r2SCAN predicts that MgPdSn [F-43m, cubic] has a cell volume of 250.1 Å³, a number of atoms in the cell of 12 and a volume per atom of 20.84 Å³.
r²SCAN+rVV10 gives TaMoTe4 [Pm, monoclinic] a cell volume V (Z = 1) of 156.8 Å³ and a volume per atom of 26.14 Å³.
PBE+D3(BJ) gives Sn2GeS3Se3 [P31m, trigonal] a volume of the unit cell of 207.9 Å³, a number of formula units Z of 1 and a volume per atom of 23.11 Å³.
MACE-MPA-0 (machine-learned potential) predicts that Mg2HfSnO6 [I4/m, tetragonal] has a cell volume of 246.5 Å³ and a number of atoms in the cell of 20.
r2SCAN predicts that Y3PdZn2 [P-3m1, trigonal] has a cell volume V of 132.9 Å³ and a number of formula units Z of 1.
MACE-MPA-0 (machine-learned potential) predicts that Pt6InAl [P4/mmm, tetragonal] has a volume of the unit cell of 127.2 Å³ and a number of formula units Z of 1.
r2SCAN predicts that Ta3Nb4Mo [P4/mmm, tetragonal] has a cell volume (8 atoms) of 141.6 Å³.
PBEsol gives Cr2TaWN4 [P3m1] a cell volume of 87.78 Å³, a number of atoms in the cell of 8 and a volume per atom of 10.97 Å³.
HSE06 predicts that In2Al2N3Sb [Cm, monoclinic] has a cell volume V of 270.9 Å³ and a number of formula units Z of 2.
r2SCAN predicts that CaPa2N4 [Pnma] has a unit-cell volume of 418.9 Å³ and a number of atoms in the cell of 28.
HSE06 gives Cu2CdGeSSe3 [Cm, monoclinic] a volume of the conventional unit cell of 360.3 Å³, a number of atoms in the cell of 16 and a volume per atom of 22.52 Å³.
PBEsol gives epsilon-TiH2 [I4/mmm] a volume of the unit cell of 41.76 Å³, a number of atoms in the cell of 6 and a volume per atom of 6.959 Å³.
r²SCAN+rVV10 gives MoVP2Br2 [P-6m2, hexagonal] a cell volume V (6 atoms) of 129.0 Å³.
r²SCAN+D3(BJ)-ATM gives ordered Hg0.5Zn0.5Se0.75S0.25 [C2, monoclinic] a volume of the unit cell (16 atoms) of 394.6 Å³ and a volume per atom of 24.67 Å³.
r2SCAN gives Y2CuAu4Ga3 [P-4m2] a unit-cell volume of 193.1 Å³ and a number of atoms in the cell of 10.
r²SCAN+rVV10 gives thallium magnesium trichloride (TlMgCl3) [P63/mmc, hexagonal] a unit cell volume of 248.4 Å³ and a number of formula units Z of 2.